DFT results

ScGaN2 (space group P2/m), +2.4% biaxial strain in the (100) plane, other dimensions held; RS-DDH; computed lowest direct band-gap energy E_dir 2.169 eV